{"compound": "CsNp(PO4)2", "space_group": "P-3", "system": "at 300 K", "method": "r²SCAN", "lattice thermal conductivity at a grain size of 100 nm [W/m·K]": 1.0, "isochoric volumetric heat capacity [MJ/(m³ K)]": 1.65}